First-principles data

Formula, Symmetry, Functional, Minimum B–F interatomic distance [Å], Minimum Ba–F interatomic distance [Å]
Ba(BF4)F, "Pmn21, orthorhombic", r²SCAN, 1.37, 2.70